Calculated properties

According to r²SCAN, alpha-TiPt has a conventional cell volume of 62.24 Å³, a number of formula units Z of 2 and a volume per atom of 15.56 Å³.
According to HSE06+D3, CTe2 (space group No. 136) has a volume of the unit cell of 245.6 Å³, a number of formula units Z of 2 and a volume per atom of 40.93 Å³.
According to GGA-PBEsol, Cu2HgSnS4 (space group I-42m) has a volume of the unit cell (16 atoms) of 334.0 Å³ and a volume per atom of 20.88 Å³.
At the vdW-DF2 level, NaMg2AlSe4 (space group No. 121) shows a cell volume V (Z = 2) of 447.5 Å³.
According to r2SCAN+rVV10, Na2Ba(CO3)2 (space group No. 148) has a unit-cell volume (hexagonal axes) of 446.5 Å³ and a number of formula units Z of 3.
According to r²SCAN, Ni4Ge3Si (space group No. 11) has a cell volume V (16 atoms) of 207.0 Å³ and a volume per atom of 12.94 Å³.
At the r2SCAN+U level, Li2Ni3GaO8 (space group No. 12) shows a unit cell volume (Z = 2) of 262.6 Å³.
At the MACE-MPA-0 (machine-learned potential) level, AlB2N2P (space group No. 156) shows a unit-cell volume of 57.86 Å³, a number of formula units Z of 1 and a volume per atom of 9.643 Å³.
According to r²SCAN, Bi3O4F (space group No. 15) has a cell volume of 562.6 Å³, a number of atoms in the cell of 32 and a volume per atom of 17.58 Å³.
According to revTPSS, In4AlGaPAs5 (space group No. 8) has a unit cell volume (24 atoms) of 626.8 Å³.
According to r2SCAN+U, RbCuFe(PO4)2 (space group No. 14) has a unit cell volume (Z = 4) of 664.6 Å³ and a volume per atom of 12.78 Å³.
According to r2SCAN+D3(BJ), ZrGe (space group Pnma) has a cell volume V (8 atoms) of 148.1 Å³.
At the r²SCAN level, Na4AgWO6 (space group No. 12) shows a volume of the conventional unit cell of 290.2 Å³ and a number of formula units Z of 2.
At the GGA-PBEsol level, SrPdCuZn (space group No. 160) shows a unit-cell volume (hexagonal axes) of 250.2 Å³ and a number of atoms in the cell of 12.
At the r²SCAN level, Sc3Hf3FeTe2 (space group No. 38) shows a conventional cell volume of 382.3 Å³ and a number of atoms in the cell of 18.
At the HSE12s level, Cu2CdSiS4 (space group No. 7) shows a unit-cell volume (Z = 2) of 315.0 Å³.
At the vdW-DF2 level, BaMoAsO6 (space group P312) (remark: doubtful) shows a cell volume of 142.3 Å³ and a number of atoms in the cell of 9.
According to r2SCAN+rVV10, AgCuWTe4 (space group No. 23) has a unit cell volume of 413.1 Å³, a number of atoms in the cell of 14 and a volume per atom of 29.51 Å³.
At the HSE12s level, TaNbAu4 (space group No. 65) shows a cell volume of 204.8 Å³ and a number of atoms in the cell of 12.
According to revTPSS, SrAg2 (space group No. 74) has a unit cell volume of 298.2 Å³ and a number of formula units Z of 4.
At the r²SCAN level, Ni2C (space group No. 164) shows a volume of the unit cell (48 atoms) of 478.6 Å³.
According to r²SCAN, La5MgIn4 (space group No. 123) has a cell volume (Z = 1) of 312.1 Å³.
At the GGA-PBEsol level, In2Au4BiSb (space group No. 25) shows a conventional cell volume of 184.5 Å³ and a number of formula units Z of 1.
According to r²SCAN, Hg3Ge18O6N20 (space group No. 174) has a volume of the conventional unit cell of 679.6 Å³, a number of atoms in the cell of 47 and a volume per atom of 14.46 Å³.
According to rVV10, GaAlTe2Se (space group No. 36) has a unit cell volume of 559.7 Å³ and a number of formula units Z of 4.
According to PET-OMat-S (machine-learned potential), NaNbOH3 (space group No. 2) has a conventional cell volume of 142.2 Å³, a number of atoms in the cell of 12 and a volume per atom of 11.85 Å³.
According to GGA-PBE, Al2O3 (space group No. 148) has a volume of the unit cell (hexagonal axes) of 276.3 Å³ and a number of formula units Z of 6.
According to GGA-PBEsol, AuInI4 (space group No. 82) has a unit cell volume of 470.2 Å³ and a number of atoms in the cell of 12.
According to SevenNet-0 (machine-learned potential), Ga4SbP3As2 (space group No. 8) (remark: doubtful: it relaxed to a cell whose proportions differ from the given one's by over 8%) has a unit cell volume of 463.3 Å³ and a number of formula units Z of 2.
At the EAM (force field) level, FeCo3 (space group No. 65) shows a conventional cell volume of 89.73 Å³ and a number of formula units Z of 2.
According to r2SCAN+rVV10, AlGeBi (space group No. 25) has a unit cell volume (Z = 26) of 1821 Å³.
According to SevenNet-l3i5 (machine-learned potential), Hf5Si3 (space group No. 193) has a unit cell volume of 297.0 Å³, a number of atoms in the cell of 16 and a volume per atom of 18.56 Å³.